Compound; Symmetry; Theory; Smaller of the magnetic-ion shares of the valence and conduction band edge states in DMFT, taken as 0 when no gap exists or a wide band sets it [%]
1T-TiTe2; P-3m1; r2SCAN+DMFT at 600 K with a fixed double counting; 0.00
NbMnP; Pnma; PBEsol+DMFT at 600 K with a fixed double counting; 0.00